First-principles data

formula, symmetry, case, theory, heat-carrier mean free path (median) [nm], thermal-conductivity-weighted median phonon group velocity [km/s], τ_median of heat-conducting phonons [ps]
rhombohedral PaS8Sc3Tl3, No. 166, T = 600 K, r²SCAN+rVV10, 3.0, 1.6, 2.0
AgIn5O8, F-43m, at 300 K, r²SCAN, 5.1, 2.0, 3.0
rhombohedral N3WY, No. 161, T = 600 K, r²SCAN, 16, 3.2, 4.1
NiPSe3, C2/m, at 300 K, r²SCAN+rVV10, 73, 2.6, 22
tetragonal CoF4Mg, No. 109, T = 300 K, r²SCAN+U, 23, 3.2, 6.2
Zr2InN, P63/mmc, at 600 K, r²SCAN, 12, 2.3, 5.2
rhombohedral CdSe (cadmium(II) selenide), No. 160, T = 300 K, r²SCAN+rVV10, 88, 1.5, 54
La2Cl5, P21/m, at 300 K, r²SCAN+rVV10, 29, 2.0, 12